DFT results

monoclinic Cd$_2$WS$_4$Br$_2$ (Cm); r²SCAN+rVV10; volume of the conventional unit cell (18 atoms) 450.2 Å³
Nb2V2CN3 (Cm); PET-OMAD-S (machine-learned potential); volume of the conventional unit cell (Z = 2) 155.5 Å³
monoclinic PbSiO$_3$ (P2$_1$/c); GGA-PBE; volume of the conventional unit cell 339.4 Å³; number of formula units Z 4
Ag3Al5 (R3m); r²SCAN; volume of the conventional unit cell (hexagonal axes) 393.6 Å³; number of formula units Z 3
tetragonal YMnCuSb$_2$ (I$\bar{4}$m2); r²SCAN (remark: not the ground state; doubtful); volume of the conventional unit cell 223.0 Å³; number of atoms in the cell 10
Au3In2Sb2 (P-1); r²SCAN; volume of the conventional unit cell (Z = 1) 168.4 Å³
MgAs2O6 (P-31m); r²SCAN; volume of the conventional unit cell 89.46 Å³; number of atoms in the cell 9
V3Au (Cmmm); r²SCAN; volume of the conventional unit cell 114.5 Å³; number of formula units Z 2
rhombohedral Ba$_2$Pd$_6$AlP (R$\bar{3}$m); r²SCAN; volume of the conventional unit cell (hexagonal axes) 634.8 Å³; number of atoms in the cell 30
cubic SnS$_2$ (Pa$\bar{3}$); PET-OMat-S+D3(BJ) (machine-learned potential); volume of the conventional unit cell 252.5 Å³; number of formula units Z 4; volume per atom 21.05 Å³
monoclinic HgTl$_2$PbCl$_4$ (C2/m); SOGGA; volume of the conventional unit cell 461.7 Å³; number of atoms in the cell 16
tetragonal Li$_8$Hg (I4/mmm); AM05; volume of the conventional unit cell (Z = 2) 327.2 Å³
monoclinic C$_{14}$H$_{12}$BrClN$_2$O$_4$ (P2$_1$); r²SCAN+rVV10; volume of the conventional unit cell 726.9 Å³; number of atoms in the cell 68
4H-SiC (P63mc); PET-MAD-S 1.6+D3(BJ) (machine-learned potential); volume of the conventional unit cell 81.98 Å³; number of atoms in the cell 8; volume per atom 10.25 Å³
orthorhombic Mg$_2$Zn$_3$O$_5$ (Imm2); MACE-MPA-0 (machine-learned potential); volume of the conventional unit cell 246.5 Å³; number of formula units Z 2; volume per atom 12.33 Å³
rhombohedral Sc$_4$AgGa$_2$In (R$\bar{3}$m); SOGGA; volume of the conventional unit cell (hexagonal axes) 464.1 Å³; number of atoms in the cell 24
hexagonal TiB$_2$; vdW-DF2; volume of the conventional unit cell 26.49 Å³; number of atoms in the cell 3; volume per atom 8.830 Å³
orthorhombic In$_2$GaAs$_2$Sb (Imm2); PET-OMat-S (machine-learned potential); volume of the conventional unit cell (12 atoms) 356.2 Å³
cubic ScWTc$_2$ (Fm$\bar{3}$m); r²SCAN; volume of the conventional unit cell 249.8 Å³; number of atoms in the cell 16
orthorhombic HfZr$_2$Pt$_3$Zn$_3$ (Amm2); HSE06; volume of the conventional unit cell (18 atoms) 312.3 Å³
ZrF2 (R3m); PET-MAD-S 1.6+D3(BJ) (machine-learned potential); volume of the conventional unit cell (hexagonal axes) 126.7 Å³; number of atoms in the cell 9
MgY2N (P63/mmc); GGA-PBEsol; volume of the conventional unit cell (8 atoms) 171.7 Å³; volume per atom 21.47 Å³
orthorhombic LuZnSn (Ima2); GGA-PBEsol; volume of the conventional unit cell 255.4 Å³; number of atoms in the cell 12
tetragonal GeSb$_2$S$_4$ (I$\bar{4}$m2); MACE-MPA-0 (machine-learned potential); volume of the conventional unit cell (14 atoms) 328.1 Å³